DFT results

Nb4Fe3CoSb4 (P-43m) | r2SCAN | volume of the conventional unit cell: 208.3 Å³ | number of atoms in the cell: 12
LiMgN (Pnma) | r2SCAN | volume of the conventional unit cell (12 atoms): 123.5 Å³
LaSnSbO6 (P312) | MACE-MPA-0 (machine-learned potential) | volume of the conventional unit cell (9 atoms): 131.5 Å³
La3PtGe (Pnma) | r2SCAN | volume of the conventional unit cell: 595.8 Å³ | number of atoms in the cell: 20
In2GaAlN4 (I-4) | PBE | volume of the conventional unit cell: 214.4 Å³ | number of atoms in the cell: 16
AuZn2Al6 (P-62m) | LDA | volume of the conventional unit cell (Z = 1): 143.8 Å³
MnCoPb (F-43m) | PBEsol | volume of the conventional unit cell (12 atoms): 217.2 Å³
YScCO (P63mc) | MACE-MPA-0+D3(BJ) (machine-learned potential) | volume of the conventional unit cell (Z = 2): 122.1 Å³ | volume per atom: 15.27 Å³
YCu3P2 (P-3m1) | r2SCAN | volume of the conventional unit cell (6 atoms): 89.31 Å³
Ag (Fm-3m) | GFN1-xTB (tight binding) | volume of the conventional unit cell: 75.70 Å³ | number of atoms in the cell: 4 | volume per atom: 18.93 Å³
LiCa2BiO (P4/mmm) | PBEsol | volume of the conventional unit cell: 99.87 Å³ | number of formula units Z: 1
TiSi15C16 (P3m1) | HSE06 | volume of the conventional unit cell: 334.4 Å³ | number of atoms in the cell: 32
RbTl2AlF6 (Fm-3m) | r2SCAN0 | volume of the conventional unit cell: 688.0 Å³ | number of atoms in the cell: 40 | volume per atom: 17.20 Å³
NiPtSb2 (P-3m1) | HSEsol | volume of the conventional unit cell (Z = 1): 72.78 Å³
fluorite-type SiO2 (Fm-3m) | PBEsol | volume of the conventional unit cell: 94.02 Å³ | number of formula units Z: 4
CsKTeBr4I2 (I-4m2) | LDA | volume of the conventional unit cell: 636.1 Å³ | number of atoms in the cell: 18